Calculations on Bi5CsS8 in No. 12 with HSE06 yield a calculated energy gap of 1.59 eV. Calculations on BiSrK in No. 129 with DD-RSH-CAM yield a calculated energy gap of 1.30 eV.